Calculated properties

## Co3MnS4 [P-43m]
DFT-r2SCAN results
stiffness matrix element C$_{11}$: 80.2 GPa
stiffness matrix element C$_{12}$: 18.6 GPa
stiffness matrix element C$_{44}$: 25.7 GPa

## Li$_{2}$Mo$_{2}$O$_{10}$U [P-1]
DFT-r2SCAN results
stiffness matrix element C$_{24}$: -5.3 GPa
stiffness matrix element C$_{25}$: -3.2 GPa
stiffness matrix element C$_{26}$: 3.1 GPa
stiffness matrix element C$_{34}$: -7.6 GPa
stiffness matrix element C$_{35}$: -2.4 GPa
stiffness matrix element C$_{36}$: 5.3 GPa

## Ba$_{5}$CrN$_{5}$ [C2/m]
r²SCAN+rVV10 results
stiffness matrix element C$_{46}$: -0.6 GPa

## sodium tetraamidogallate (NaGa(NH$_{2}$)$_{4}$) [P2$_{1}$/c]
r²SCAN+rVV10 results
stiffness matrix element C$_{11}$: 27.8 GPa
stiffness matrix element C$_{12}$: 4.0 GPa
stiffness matrix element C$_{13}$: 11.3 GPa
stiffness matrix element C$_{22}$: 21.7 GPa
stiffness matrix element C$_{23}$: 4.2 GPa
stiffness matrix element C$_{33}$: 28.3 GPa

## potassium binoxalate (KHC$_{2}$O$_{4}$) [P2$_{1}$/c]
r²SCAN+rVV10 results
stiffness matrix element C$_{46}$: 8.4 GPa

## N$_{6}$Ti$_{5}$Zr [C2/m]
DFT-r2SCAN results
stiffness matrix element C$_{11}$: 523 GPa
stiffness matrix element C$_{12}$: 155 GPa
stiffness matrix element C$_{13}$: 181 GPa
stiffness matrix element C$_{22}$: 515 GPa
stiffness matrix element C$_{23}$: 174 GPa
stiffness matrix element C$_{33}$: 502 GPa

## CoNi$_{3}$ [P4/mmm]
DFT-r2SCAN results
stiffness matrix element C$_{11}$: 419 GPa
stiffness matrix element C$_{12}$: 85.1 GPa
stiffness matrix element C$_{13}$: 168 GPa
stiffness matrix element C$_{33}$: 317 GPa
stiffness matrix element C$_{44}$: 147 GPa
stiffness matrix element C$_{66}$: 41.7 GPa

## Ba$_{2}$Rh$_{2}$Si [C2/c]
DFT-r2SCAN results
stiffness matrix element C$_{11}$: 48.6 GPa
stiffness matrix element C$_{12}$: 31.6 GPa
stiffness matrix element C$_{13}$: 34.5 GPa
stiffness matrix element C$_{22}$: 71.8 GPa
stiffness matrix element C$_{23}$: 40.2 GPa
stiffness matrix element C$_{33}$: 97.6 GPa

## AlCuDy [P-62m]
DFT-r2SCAN results
stiffness matrix element C$_{11}$: 138 GPa
stiffness matrix element C$_{12}$: 54.6 GPa
stiffness matrix element C$_{13}$: 75.5 GPa
stiffness matrix element C$_{33}$: 121 GPa
stiffness matrix element C$_{44}$: 66.5 GPa

## Ca3RuO6 [R-3]
DFT-r2SCAN results
stiffness matrix element C$_{15}$: 8.8 GPa

## Ge$_{2}$RhV$_{5}$ [P-4m2]
DFT-r2SCAN results
stiffness matrix element C$_{11}$: 347 GPa
stiffness matrix element C$_{12}$: 150 GPa
stiffness matrix element C$_{13}$: 118 GPa
stiffness matrix element C$_{33}$: 426 GPa
stiffness matrix element C$_{44}$: 99.7 GPa
stiffness matrix element C$_{66}$: 109 GPa

## CoCr$_{2}$V$_{8}$ [C2/m]
DFT-r2SCAN results
stiffness matrix element C$_{44}$: 72.5 GPa
stiffness matrix element C$_{55}$: 107 GPa
stiffness matrix element C$_{66}$: 81.0 GPa
stiffness matrix element C$_{15}$: 21.6 GPa
stiffness matrix element C$_{25}$: -32.3 GPa
stiffness matrix element C$_{35}$: 11.7 GPa

## La4ScIn5 [P4/mmm]
DFT-r2SCAN results
stiffness matrix element C$_{11}$: 66.8 GPa
stiffness matrix element C$_{12}$: 43.2 GPa
stiffness matrix element C$_{13}$: 48.1 GPa
stiffness matrix element C$_{33}$: 72.7 GPa
stiffness matrix element C$_{44}$: 40.0 GPa
stiffness matrix element C$_{66}$: 45.1 GPa

## GeIrTe [P2$_{1}$/c]
DFT-r2SCAN results
stiffness matrix element C$_{44}$: 84.1 GPa
stiffness matrix element C$_{55}$: 76.8 GPa
stiffness matrix element C$_{66}$: 104 GPa
stiffness matrix element C$_{15}$: 8.3 GPa
stiffness matrix element C$_{25}$: -17.4 GPa
stiffness matrix element C$_{35}$: -20.5 GPa

## Ca$_{3}$O$_{8}$Ta$_{2}$ [Cmce]
DFT-r2SCAN results
stiffness matrix element C$_{44}$: 26.5 GPa
stiffness matrix element C$_{55}$: 44.4 GPa
stiffness matrix element C$_{66}$: 48.8 GPa

## B$_{2}$F$_{8}$Ge [C2]
r²SCAN+rVV10 and r²SCAN results
stiffness matrix element C$_{11}$: 56.8 GPa
stiffness matrix element C$_{12}$: 11.4 GPa
stiffness matrix element C$_{13}$: 27.5 GPa
stiffness matrix element C$_{22}$: 43.9 GPa
stiffness matrix element C$_{23}$: 10.7 GPa
stiffness matrix element C$_{33}$: 45.2 GPa

## Ga$_{2}$GeLa$_{8}$ [C2/m]
DFT-r2SCAN results
stiffness matrix element C$_{44}$: 28.3 GPa
stiffness matrix element C$_{55}$: 4.5 GPa
stiffness matrix element C$_{66}$: 17.1 GPa
stiffness matrix element C$_{15}$: -0.4 GPa
stiffness matrix element C$_{25}$: -1.6 GPa
stiffness matrix element C$_{35}$: 0.2 GPa

## FeMn$_{2}$O$_{9}$Sr$_{3}$ [P-3m1]
r²SCAN+U results
stiffness matrix element C$_{11}$: 315 GPa
stiffness matrix element C$_{12}$: 103 GPa
stiffness matrix element C$_{13}$: 101 GPa
stiffness matrix element C$_{33}$: 308 GPa
stiffness matrix element C$_{44}$: 105 GPa
stiffness matrix element C$_{14}$: -0.6 GPa

## CaBi2O6 [P42/mnm]
DFT-r2SCAN results
stiffness matrix element C$_{11}$: 150 GPa
stiffness matrix element C$_{12}$: 110 GPa
stiffness matrix element C$_{13}$: 90.9 GPa
stiffness matrix element C$_{33}$: 274 GPa
stiffness matrix element C$_{44}$: 53.0 GPa
stiffness matrix element C$_{66}$: 147 GPa

## Ga$_{5}$Pd [I4/mcm]
DFT-r2SCAN results
stiffness matrix element C$_{11}$: 143 GPa
stiffness matrix element C$_{12}$: 38.9 GPa
stiffness matrix element C$_{13}$: 56.8 GPa
stiffness matrix element C$_{33}$: 208 GPa
stiffness matrix element C$_{44}$: 36.6 GPa
stiffness matrix element C$_{66}$: 38.0 GPa

## C12H14Cu3N16O6 [P-1]
r²SCAN+rVV10 results
stiffness matrix element C$_{24}$: -3.6 GPa
stiffness matrix element C$_{25}$: 1.4 GPa
stiffness matrix element C$_{26}$: -1.1 GPa
stiffness matrix element C$_{34}$: -6.6 GPa
stiffness matrix element C$_{35}$: -7.4 GPa
stiffness matrix element C$_{36}$: 3.3 GPa

## O$_{13}$P$_{4}$Pb$_{3}$ [P-1]
DFT-r2SCAN results
stiffness matrix element C$_{45}$: 7.7 GPa
stiffness matrix element C$_{46}$: -5.3 GPa
stiffness matrix element C$_{56}$: 4.9 GPa

## ZrPd3Au4 [Immm]
DFT-r2SCAN results
stiffness matrix element C$_{11}$: 214 GPa
stiffness matrix element C$_{12}$: 151 GPa
stiffness matrix element C$_{13}$: 138 GPa
stiffness matrix element C$_{22}$: 213 GPa
stiffness matrix element C$_{23}$: 129 GPa
stiffness matrix element C$_{33}$: 208 GPa

## Be$_{2}$MgSe$_{3}$ [Cc]
DFT-r2SCAN results
stiffness matrix element C$_{46}$: -10.7 GPa